crystal  space group  case  functional  E_ZPL (hole capture, initial charge -1) [eV]  reorganisation energy λ for hole capture by a centre of charge -1 [eV]  mean energy of the phonons coupled to hole capture by a centre of charge -1 [meV]  Huang–Rhys factor S (lower bound, hole capture, q = -1)  classical barrier for nonradiative hole capture in charge state -1 [eV]  Eem (radiative h⁺ capture, initial charge -1) [eV]
Mg3MoN4  Pmn21  N on Mo's site  r²SCAN with HSE06 band edges  2.54  0.73  61  11.9  1.13  1.81